DFT results

MgCrV(PO4)2F2 [P1] by r2SCAN+U => N_v at 300 K 1.5e+21 per cm³, splitting between the top valence band and the next same-spin band 0.27 eV, absolute energy difference between the majority- and minority-spin VBMs 1.39 eV
CoCm₂(SO₄)₂(TeO₃)₂ [No. 2] by r2SCAN+U => N_v at 300 K 5.1e+20 per cm³, splitting between the top valence band and the next same-spin band 0.07 eV, absolute energy difference between the majority- and minority-spin VBMs 0.09 eV
Cl₆InVZn [No. 5] by r2SCAN+U+rVV10 => N_v at 300 K 1.8e+19 per cm³, splitting between the top valence band and the next same-spin band 0.74 eV, absolute energy difference between the majority- and minority-spin VBMs 0.02 eV
Co₂Fe₃O₂₄P₆Ti [No. 146] by r2SCAN+U => N_v at 300 K 4.4e+20 per cm³, splitting between the top valence band and the next same-spin band 0.01 eV, absolute energy difference between the majority- and minority-spin VBMs 0.08 eV